Within SevenNet-l3i5 (machine-learned potential), Cd5SSe4 [R3m] is found to have a cell volume V (hexagonal axes, 30 atoms) of 874.7 Å³.
Within r2SCAN+rVV10, Rb3BiO [Cm] is found to have a cell volume V of 1062 Å³, a number of atoms in the cell of 30 and a volume per atom of 35.39 Å³.
Within rSCAN, Pb2SeS [P4/mmm] is found to have a cell volume V of 111.6 Å³, a number of atoms in the cell of 4 and a volume per atom of 27.90 Å³.
Within r2SCAN+rVV10, Si3O4N2H2 [I-42m] is found to have a cell volume V (Z = 4) of 640.6 Å³.
Cu2Br3Cl [C2/m] was studied in r2SCAN+U+rVV10, where its cell volume V equals 573.8 Å³ and its number of formula units Z equals 4.
Pt12SiGe3 [P-42m] was studied in DFT-r2SCAN, where its cell volume V equals 242.4 Å³ and its number of atoms in the cell equals 16.
Within DFT-r2SCAN, Mg3Pt [Pm-3m] is found to have a cell volume V (Z = 1) of 70.56 Å³.
FePt [Pm-3m] was studied in PET-OMat-S (machine-learned potential) (remark: not the ground state), where its cell volume V equals 28.39 Å³, its number of atoms in the cell equals 2 and its volume per atom equals 14.20 Å³.
Within DFT-PBEsol, Ge7Si6C3 [R3m] is found to have a cell volume V (hexagonal axes, Z = 3) of 829.5 Å³.
Within DFT-PBEsol, CaCoNi3O8 [R-3m] is found to have a cell volume V (hexagonal axes) of 441.0 Å³, a number of formula units Z of 3 and a volume per atom of 11.31 Å³.
SiTa [I-4m2] was studied in SCAN, where its cell volume V (Z = 2) equals 65.72 Å³.
Within EAM (force field), NiAgCu2 [I4/mmm] is found to have a cell volume V (Z = 2) of 106.5 Å³.
HfZr2SnO8 [P-4m2] was studied in DFT-PBE, where its cell volume V equals 139.3 Å³ and its number of atoms in the cell equals 12.
Y2Mn3Te3O18 [R32] was studied in r2SCAN+rVV10, where its cell volume V (hexagonal axes, 78 atoms) equals 960.2 Å³.
Cs2Pd2WS4 [C222] was studied in r2SCAN+rVV10, where its cell volume V equals 452.0 Å³, its number of formula units Z equals 2 and its volume per atom equals 25.11 Å³.
Within r2SCAN+U, LiCrMo2O8 [P-1] is found to have a cell volume V (24 atoms) of 312.0 Å³ and a volume per atom of 13.00 Å³.